Simulation summary

Calculations on Sc₂NiRhIn₄ (space group #38) with DFT-r2SCAN yield an electric field gradient V_zz at Ni of -1.75 ×10²¹ V/m², a (V_xx − V_yy)/V_zz at the Ni site of 0.68, a magnitude of C_Q(Ni) of 6.86 MHz, a highest-frequency Ni NQR line of 3.69 MHz, an electric field gradient V_zz at Rh of -2.04 ×10²¹ V/m² and a (V_xx − V_yy)/V_zz at the Rh site of 0.86.
Calculations on MgIr₃B₄ (space group #63) with DFT-r2SCAN yield an electric field gradient V_zz at Mg of 1.29 ×10²¹ V/m², a (V_xx − V_yy)/V_zz at the Mg site of 0.04, a magnitude of C_Q(Mg) of 6.21 MHz and a highest-frequency Mg NQR line of 1.86 MHz.
Calculations on C₁₆H₂₀N₂O (space group #5) with r2SCAN+rVV10 yield an electric field gradient V_zz at O of -14.0 ×10²¹ V/m², a (V_xx − V_yy)/V_zz at the O site of 0.46, a magnitude of C_Q(O) of 8.70 MHz and a highest-frequency O NQR line of 2.51 MHz.
With r2SCAN+rVV10, we obtain for RbHgBrF₂ (space group #11) an electric field gradient V_zz at Rb of 4.13 ×10²¹ V/m², a (V_xx − V_yy)/V_zz at the Rb site of 0.26, a magnitude of C_Q(Rb) of 13.3 MHz, a highest-frequency Rb NQR line of 6.74 MHz, an electric field gradient V_zz at Br of 39.2 ×10²¹ V/m² and a (V_xx − V_yy)/V_zz at the Br site of 0.02.